Simulation summary

| Formula | Space group | Theory | Remark | Total spin moment per formula unit [μB] |
|---|---|---|---|---|
| Cd4NiO5 | R-3m, #166 | r2SCAN | other calculations of this phase find no net moment | 1.99 |
| MgCd2ZnCo2O6 | Cm, #8 | PBE | another spin order may be lower | 6.18 |
| NbO2 | I41/amd | r2SCAN | - | 0.00 |
| Sr8Bi3SbO18 | P-1, #2 | r2SCAN | - | 0.00 |